Bi2OSe2 (P4/nmm, no. 129) by r²SCAN+rVV10 → in-plane (ab) electron effective mass 0.14 mₑ
MnCuGa2 (P4/mmm, no. 123) by MACE-MPA-0 (machine-learned potential) → incompressibility 108 GPa
Si2N2O (Cmc21), C on N's site next to a vacancy of N by r²SCAN (remark: C_N–v_N(0) can rearrange into a lower defect; C_N–v_N can rearrange into a lower defect) → (0/-) defect level above the top of the valence band 3.20 eV
InGe2NbO8 (I-4m2, no. 119) by r²SCAN → conduction-band density-of-states effective mass 2.9 mₑ, effective density of states in the conduction band at 300 K 1.2e+20 per cm³, energy separation between the two lowest conduction bands 0.70 eV, hole effective mass mh* 3.2 mₑ, valence-band density-of-states effective mass 10 mₑ, effective density of states at the valence band edge at 300 K 8.1e+20 per cm³
MgTiCoRh (F-43m) by r²SCAN → plasma frequency ωp 3.21 eV, r.m.s. Fermi speed 3.95 ×10⁵ m/s, bulk resistivity × electron mean free path 20.6 ×10⁻¹⁶ Ω m²
VO2 (I4/m, no. 87) by r²SCAN+U → average Bader charge of V 2.21 e, average Bader charge of O -1.10 e
K2VAs2 (Ibam, no. 72), absolute temperature 600 K by r²SCAN+rVV10 → 50% thermal conductivity accumulation frequency 43 cm^-1, 90% thermal conductivity accumulation frequency 274 cm^-1
ZnGeAsP (Cc, no. 9) by r²SCAN → volume per atom 21.2 Å3/atom